Computed values

| Crystal | Symmetry | Functional | Remark | Result |
|---|---|---|---|---|
| CaCrF5 | C2/c | r²SCAN+rVV10 | - | volume of the unit cell 390.3 Å³; number of formula units Z 4; volume per atom 13.94 Å³ |
| Mn4N | P-43m, No. 215 | DFT-PBEsol | doubtful | volume of the unit cell 50.61 Å³; number of formula units Z 1 |